Computed values

Compound & Space group & Case & Functional & Result \\
\hline
Bi$_2$Sn$_2$Te$_5$ & P$\bar{3}$m1, #164 & positive charge carriers (holes) & HSE06 + spin-orbit coupling & highest power factor over relaxation time (300 K) 27 ×10¹⁰ W/(m K² s); highest power factor over relaxation time (600 K) 49 ×10¹⁰ W/(m K² s) \\
15R-ZnS & R3m & - & r2SCAN & lowest optical phonon at the zone centre (negative if imaginary) 49.55 cm⁻¹ \\
Lu2O2S & P-3m1 & at 600 K & r2SCAN & lattice thermal conductivity within one 100 nm grain (a) 5.6 W/(m K); lattice thermal conductivity within one 100 nm grain (b) 5.6 W/(m K); lattice thermal conductivity within one 100 nm grain (c) 2.9 W/(m K) \\
Rh$_2$ZnIn & P4/mmm, #123 & (110) biaxial strain, ε = +2% & mBEEF & volume 15.1 Å³ per atom \\